Calculated properties

* Ni (space group Im-3m): PET-OMat-S (machine-learned potential) cell volume (2 atoms) 21.66 Å³, volume per atom 10.83 Å³
* lithium silver bromide Li<sub>4</sub>AgBr<sub>5</sub> (space group R3m, no. 160): DFT-PBEsol cell volume (hexagonal axes) 762.6 Å³, number of formula units Z 3
* LuMoO<sub>7</sub>I (space group P3, no. 143): r2SCAN+D4 cell volume 187.6 Å³, number of atoms in the cell 10
* Gd3Y5O12 (space group P1): DFT (r2SCAN) cell volume 609.2 Å³, number of atoms in the cell 40
* Hf<sub>3</sub>S<sub>5</sub>Te (space group P31m, no. 157): PET-MAD-S 1.6+D3(BJ) (machine-learned potential) cell volume (9 atoms) 216.3 Å³
* CrMn<sub>2</sub>SiS<sub>6</sub> (space group R3, no. 146): DFT (r2SCAN) cell volume (hexagonal axes, Z = 3) 528.0 Å³
* intermetallic Mo<sub>5</sub>Al (space group P2/m, no. 10): DFT (r2SCAN) cell volume 92.57 Å³, number of atoms in the cell 6
* YGe<sub>3</sub>N<sub>5</sub> (space group P2<sub>1</sub>/c, no. 14): DFT (r2SCAN) cell volume 481.0 Å³, number of formula units Z 4
* WC-type ZrSe (space group P-6m2): hybrid DFT (HSE06) cell volume 39.48 Å³, number of atoms in the cell 2
* TiB (space group Pnma): optB88-vdW cell volume (Z = 4) 85.63 Å³, volume per atom 10.70 Å³
* RbK3Zn2Se4 (space group Cm): DFT (LDA) cell volume 560.4 Å³, number of atoms in the cell 20
* Rb3SnP3S8 (space group Cmcm): DFT (r2SCAN) cell volume (Z = 4) 1744 Å³
* γ-AlNaO<sub>2</sub>: PET-MAD-S 1.6 (machine-learned potential) cell volume 198.9 Å³, number of formula units Z 4
* hafnium aluminum carbide Hf<sub>4</sub>AlC<sub>2</sub> (space group P6<sub>3</sub>/mmc, no. 194): r2SCAN+rVV10 cell volume 228.5 Å³, number of formula units Z 2
* TaCr<sub>7</sub>Al<sub>7</sub>HgSb<sub>8</sub>O<sub>48</sub> (space group C2, no. 5): r2SCAN+U cell volume 1482 Å³, number of atoms in the cell 144
* K2Te (space group P4/nmm): DFT-PBEsol cell volume 239.8 Å³, number of formula units Z 2
* paraelectric SbSI (space group Pnma, no. 62): RPBE (remark: it relaxed far from the starting structure) cell volume 583.1 Å³, number of formula units Z 4, volume per atom 48.59 Å³
* barium aluminum oxide Ba<sub>3</sub>Al<sub>2</sub>O<sub>6</sub> (space group P-1, no. 2): DFT (r2SCAN) cell volume 198.3 Å³, number of atoms in the cell 11, volume per atom 18.03 Å³
* OsRb<sub>2</sub>Cl<sub>3</sub>Br<sub>3</sub> (space group Fmm2, no. 42): MACE-MPA-0 (machine-learned potential) cell volume (Z = 4) 1164 Å³, volume per atom 32.33 Å³
* InSbS<sub>3</sub> (space group P2<sub>1</sub>/m, no. 11): r2SCAN+rVV10 cell volume 240.3 Å³, number of atoms in the cell 10, volume per atom 24.03 Å³
* Sc2Ag3 (space group I4/mmm): hybrid DFT (HSE06) cell volume 194.2 Å³, number of atoms in the cell 10
* Bi3GaO6 (space group Cmc21): DFT (r2SCAN) cell volume 615.2 Å³, number of formula units Z 4
* intermetallic ThPt<sub>12</sub> (space group I4/mmm, no. 139): DFT (r2SCAN) cell volume 439.9 Å³, number of atoms in the cell 26
* LaAg2GeSi (space group I4mm): DFT (LDA) cell volume 192.5 Å³, number of formula units Z 2
* NbSiC<sub>2</sub> (space group P6<sub>3</sub>mc, no. 186): optB88-vdW cell volume (Z = 2) 101.1 Å³
* niobium vanadium oxide NbVO<sub>4</sub> (space group Pbcn, no. 60): hybrid DFT (HSE06) cell volume 256.8 Å³, number of formula units Z 4, volume per atom 10.70 Å³
* intermetallic MnCoPtNi<sub>9</sub> (space group P4mm, no. 99): DFT-PBEsol cell volume (Z = 1) 131.8 Å³
* zirconium vanadium oxide ZrVO<sub>4</sub> (space group Pc, no. 7): DFT-PBEsol cell volume 126.1 Å³, number of formula units Z 2
* titanium molybdenum germanide TiMoGe (space group P-62m, no. 189): PET-OMat-S (machine-learned potential) cell volume (Z = 3) 143.1 Å³
* osmium vanadium silicide Os<sub>2</sub>VSi (space group Fm-3m, no. 225): DFT (r2SCAN) cell volume 209.3 Å³, number of formula units Z 4
* Pb<sub>2</sub>BF<sub>7</sub> (space group Cc, no. 9): DFT-PBE cell volume (40 atoms) 798.4 Å³
* intermetallic Na<sub>2</sub>InPb (space group F-43m, no. 216): r2SCAN+rVV10 cell volume (16 atoms) 428.0 Å³, volume per atom 26.75 Å³